First-principles data

When MoVRuC [No. 164] is calculated with PBEsol, the unit-cell volume is 94.96 Å³ and the number of atoms in the cell is 8. When tetracobalt nitride [No. 63] is calculated with PBE, the unit-cell volume (Z = 4) is 199.4 Å³. We ran SevenNet-0 (machine-learned potential) on Ta2VFe3 [No. 166] and found that its unit-cell volume (hexagonal axes, Z = 3) is 240.5 Å³ and its volume per atom is 13.36 Å³. When MnPd2Ga [No. 225] is calculated with optB86b-vdW, the unit-cell volume is 231.1 Å³ and the number of formula units Z is 4. We ran PBE on Tl2CdSnTe4 [No. 121] and found that its unit-cell volume is 552.3 Å³ and its number of formula units Z is 2. When silver chromate [No. 62] is calculated with B3LYP, the unit-cell volume (Z = 4) is 423.6 Å³. When Zr4Co4Sb3As [No. 215] is calculated with PBE, the unit-cell volume is 220.1 Å³, the number of atoms in the cell is 12 and the volume per atom is 18.34 Å³. We ran PBE on PtAgCuCo [No. 47] and found that its unit-cell volume (Z = 1) is 57.19 Å³. We ran r2SCAN+rVV10 on Sr2RhPt3Bi4 [No. 115] and found that its unit-cell volume (10 atoms) is 249.6 Å³. When AuTe2I [No. 51] is calculated with PBE, the unit-cell volume (8 atoms) is 258.9 Å³. We ran rev-vdW-DF2 on HfGeTe4 [Cmc21] and found that its unit-cell volume (24 atoms) is 704.0 Å³ and its volume per atom is 29.33 Å³. We ran r2SCAN+rVV10 on cassiterite (tin dioxide) and found that its unit-cell volume is 72.00 Å³ and its number of atoms in the cell is 6. We ran PBEsol on Hf4IrAg [P4/mmm] and found that its unit-cell volume is 115.1 Å³, its number of atoms in the cell is 6 and its volume per atom is 19.19 Å³. When Mn5Ga3 [No. 140] is calculated with PBEsol, the unit-cell volume is 403.2 Å³ and the number of formula units Z is 4. When LaAg2AlS4 [I222] is calculated with HSE06, the unit-cell volume (16 atoms) is 348.6 Å³. When Pd3Sn4 [No. 12] is calculated with r²SCAN, the unit-cell volume (14 atoms) is 296.8 Å³.